Calculated properties

* LuPd2Cu2 [Cmmm, no. 65]: PBEsol unit cell volume 296.2 Å³, number of formula units Z 4
* SnSiGe2 [P3m1, no. 156]: MACE-MPA-0 (machine-learned potential) unit cell volume 202.0 Å³, number of formula units Z 2, volume per atom 25.25 Å³
* HfTiV2Si4 [Pm, no. 6]: PET-OMat-S (machine-learned potential) unit cell volume (8 atoms) 116.9 Å³, volume per atom 14.62 Å³
* MgZnO2 [P3m1, no. 156]: AM05 unit cell volume 47.69 Å³, number of atoms in the cell 4
* C11H24Cl6Ga2Te2 [P-1]: r2SCAN+D3(BJ) unit cell volume 1166 Å³, number of formula units Z 2
* Ni5SnSi [P4/mmm]: r²SCAN unit cell volume (7 atoms) 86.38 Å³
* Ag2CdSiS4 [I-42m, no. 121]: PBEsol unit cell volume (Z = 2) 344.8 Å³
* BaCaNiSbO6 [F-43m]: PET-OMAD-S (machine-learned potential) unit cell volume (Z = 4) 487.2 Å³
* Sr2TeO5 [C2/c, no. 15]: SevenNet-0 (machine-learned potential) unit cell volume (Z = 4) 473.3 Å³
* YHf2 [R-3m]: optPBE-vdW unit cell volume (hexagonal axes, Z = 3) 226.7 Å³, volume per atom 25.19 Å³
* Hg3Be2Se4Te [R3m, no. 160]: HISS unit cell volume (hexagonal axes) 752.6 Å³, number of atoms in the cell 30
* ScU3Cu8Si8 [I4mm, no. 107]: PBEsol unit cell volume 600.2 Å³, number of atoms in the cell 40
* ScNi2Si3 [I4/mmm, no. 139]: N12 unit cell volume (Z = 4) 325.5 Å³
* zinc-blende CdS [F-43m, no. 216]: SCAN unit cell volume 200.8 Å³, number of atoms in the cell 8
* CaGa2Sb2O7 [R32]: r²SCAN unit cell volume (hexagonal axes, Z = 3) 571.0 Å³
* TlCaF3 [R-3, no. 148]: HSE06 unit cell volume (hexagonal axes) 632.4 Å³, number of atoms in the cell 30